optB88-vdW predicts that CdZnGa4O8 (F-43m) has a conventional cell volume (56 atoms) of 640.6 Å³.

AM05 gives Al$_3$Ag$_2$ (I4/mmm, no. 139) a volume of the unit cell (Z = 2) of 165.0 Å³.